DFT results

Zn4Cu2Rh in Cmmm, no. 65; r²SCAN; width of hyperbolic range 0.00 eV; mean interband ε2 from 800 to 2500 nm 53
YAu2Sb in I4/mmm; r²SCAN; width of hyperbolic range 0.00 eV; mean interband ε2 from 800 to 2500 nm 26
CaMg2Au2Ga2 in R-3m; r²SCAN; width of hyperbolic range 0.00 eV; mean interband ε2 from 800 to 2500 nm 30
AuRh8B5 in C2/m, no. 12; r²SCAN; width of hyperbolic range 0.00 eV; mean interband ε2 from 800 to 2500 nm 36
ZnRh6Ru in P4/mmm, no. 123; r²SCAN; width of hyperbolic range 0.00 eV; mean interband ε2 from 800 to 2500 nm 101
GaAu2MgCa in I-4m2, no. 119; r²SCAN; width of hyperbolic range 0.00 eV; mean interband ε2 from 800 to 2500 nm 38
Sn4GaMg5 in P4/mmm, no. 123; r²SCAN; width of hyperbolic range 0.12 eV; mean interband ε2 from 800 to 2500 nm 28
Sc6Pd5Au in Cmmm; r²SCAN; width of hyperbolic range 0.00 eV; mean interband ε2 from 800 to 2500 nm 8.5
CaCu2Zn2 in I4/mmm; r²SCAN; width of hyperbolic range 0.00 eV; mean interband ε2 from 800 to 2500 nm 38
Rh4MnSc3 in R-3m, no. 166; r²SCAN; width of hyperbolic range 0.00 eV; mean interband ε2 from 800 to 2500 nm 43
LaNiIr in Imma; r²SCAN; width of hyperbolic range 0.00 eV; mean interband ε2 from 800 to 2500 nm 43
MoZr5 in P4/mmm, no. 123; r²SCAN; width of hyperbolic range 0.00 eV; mean interband ε2 from 800 to 2500 nm 45
ZnPt2Ba in R-3m, no. 166; r²SCAN; width of hyperbolic range 0.00 eV; mean interband ε2 from 800 to 2500 nm 14
Pt2PdBa6 in P-31m, no. 162; r2SCAN+rVV10; width of hyperbolic range 0.00 eV; mean interband ε2 from 800 to 2500 nm 18
Au5RhY6 in Immm, no. 71; r²SCAN; width of hyperbolic range 0.00 eV; mean interband ε2 from 800 to 2500 nm 23
Pt2NbTi in P4/mmm, no. 123; r²SCAN; width of hyperbolic range 0.00 eV; mean interband ε2 from 800 to 2500 nm 30
Zn3Cu2Ba in Cmcm, no. 63; r²SCAN; width of hyperbolic range 0.00 eV; mean interband ε2 from 800 to 2500 nm 51
GaNi6As in P4/mmm, no. 123; r²SCAN; width of hyperbolic range 0.00 eV; mean interband ε2 from 800 to 2500 nm 60
NbZrCa2N4 in P2/m, no. 10; r²SCAN; width of hyperbolic range 0.00 eV; mean interband ε2 from 800 to 2500 nm 1.4
Ca2Ag4Ga3Sn in P-4m2; r²SCAN; width of hyperbolic range 0.00 eV; mean interband ε2 from 800 to 2500 nm 40
Zn2Pd2La in I4/mmm, no. 139; r²SCAN; width of hyperbolic range 0.00 eV; mean interband ε2 from 800 to 2500 nm 36
Al2Ni2Y in I4/mmm, no. 139; r²SCAN; width of hyperbolic range 0.00 eV; mean interband ε2 from 800 to 2500 nm 32
Bi2Hg in C2/c, no. 15; r2SCAN+rVV10; width of hyperbolic range 0.00 eV; mean interband ε2 from 800 to 2500 nm 27
Ag2PdMg in P4/mmm, no. 123; r²SCAN; width of hyperbolic range 0.00 eV; mean interband ε2 from 800 to 2500 nm 32